crystal	symmetry	system	functional	median mean free path of heat-carrying phonons [nm]	median phonon group velocity (heat-carrying modes) [km s⁻¹]	median relaxation time of heat-carrying phonons [ps]
O5Ta2	No. 8	T/K = 600	r²SCAN	6.4	2.5	2.4
Ca3V2O3S4	P63	at 300 K	r²SCAN	12	2.3	4.9
ErP2Se6Tl	No. 4	T/K = 600	r2SCAN+rVV10	19	1.5	9.8
beta1-Ni3Si	-	T/K = 600	r²SCAN	7.3	3.2	1.7
Ba2P2S6	No. 14	T/K = 600	r2SCAN+rVV10	19	1.9	8.6
CoGeLi2S4	No. 7	T/K = 300	r²SCAN	100	2.4	38
AlSbO3	R-3	at 600 K	r2SCAN+rVV10	89	3.3	20
MnO9Sr3Ti2	No. 164	T/K = 300	r2SCAN+U	4.8	4.0	1.2
Mg3CrN4	Pmn21	at 300 K	r²SCAN	96	4.3	20
AsCuIn2S2	No. 119	T/K = 300	r²SCAN	110	2.1	55
As2CaO6	No. 162	T/K = 300	r²SCAN	35	3.8	10
AsO5Sb	No. 19	T/K = 600	r²SCAN	22	2.8	7.4
Ge3Sc5	No. 193	T/K = 300	r²SCAN	38	3.4	10
CeHo3S6	No. 11	T/K = 600	r²SCAN	19	2.2	8.5
Ba4Ga6O12S	No. 217	T/K = 300	r²SCAN	19	2.0	7.3
hcp Ni	No. 194	T/K = 300	r²SCAN	13	2.6	4.3